Calculated properties

Formula, Space group, Theory, Result
CaAuAs, P63mc, AM05, unit cell volume (6 atoms) 130.6 Å³
Cd2SbCl, P3m1, DFT (PBE), unit cell volume (Z = 1) 123.5 Å³
LaPd2 intermetallic, P6/mmm, DFT (PBEsol), unit cell volume 65.11 Å³; number of atoms in the cell 3; volume per atom 21.70 Å³
Cd3F2Br2Cl2, Fmmm, DFT (r2SCAN), unit cell volume 1028 Å³; number of formula units Z 4
Al3ZnK2Cs2Si4, Cmm2, DFT (r2SCAN), unit cell volume (24 atoms) 682.6 Å³
Al3B4Sb5As2, Imm2, DFT (r2SCAN), unit cell volume (28 atoms) 591.1 Å³
Li2SiSe2S, Cmc21, DFT (r2SCAN), unit cell volume 526.5 Å³; number of atoms in the cell 24; volume per atom 21.94 Å³
LiCa4In3 intermetallic, R-3m, DFT (r2SCAN), unit cell volume (hexagonal axes) 686.4 Å³; number of formula units Z 3; volume per atom 28.60 Å³
molybdenum sulfide (MoS2), P42/mnm, DFT (LDA), unit cell volume (6 atoms) 106.3 Å³
barium zirconium arsenide (BaZrAs2), P63/mmc, PET-OMat-S (machine-learned potential), unit cell volume (Z = 2) 217.4 Å³
Nb12PtSn3 intermetallic, Pmmm, DFT (r2SCAN), unit cell volume 292.5 Å³; number of atoms in the cell 16
Nb6WAl intermetallic, Cmmm, r²SCAN+SOC, unit cell volume (16 atoms) 278.8 Å³; volume per atom 17.42 Å³
Cs3CuCl2F3, P-1, DFT (r2SCAN), unit cell volume (Z = 2) 514.4 Å³
Ca2V2O7, P-1, DFT (PBEsol), unit cell volume (22 atoms) 286.3 Å³; volume per atom 13.01 Å³
cerium iridium silicide (CeIr2Si2), I4/mmm, DFT (r2SCAN), unit cell volume (Z = 2) 170.1 Å³
Co21NiPt2 intermetallic, Immm, DFT (r2SCAN), unit cell volume (48 atoms) 542.1 Å³
strontium osmium hydride (Sr2OsH6), Fm-3m, DFT (r2SCAN), unit cell volume 442.1 Å³; number of formula units Z 4
GdScO3, Pnma, MACE-MPA-0 (machine-learned potential), unit cell volume (20 atoms) 254.9 Å³
BaSrAlNbO6, I4/mmm, DFT (PBEsol), unit cell volume 492.7 Å³; number of formula units Z 4; volume per atom 12.32 Å³
thallium silver chromium bromide (Tl2AgCrBr6), P21/c, r²SCAN+U+rVV10, unit cell volume (20 atoms) 567.0 Å³
Al8Ga2P4Sb5As, C2, DFT (r2SCAN), unit cell volume 995.8 Å³; number of formula units Z 2; volume per atom 24.90 Å³
LaGeBi, Cmcm, r²SCAN+rVV10, unit cell volume 339.8 Å³; number of atoms in the cell 12
imiterite (Ag2HgS2), P21/c, vdW-DF, unit cell volume (10 atoms) 228.8 Å³; volume per atom 22.88 Å³
CrCuSbO4, Imma, PBE+U, unit cell volume (28 atoms) 350.8 Å³; volume per atom 12.53 Å³